LiSr4B3N6 (space group Im-3m) was studied in HSE06+BSE, where its Eb (lowest direct exciton) equals 0.679 eV and its refractive index at 589 nm including excitonic effects equals 2.111.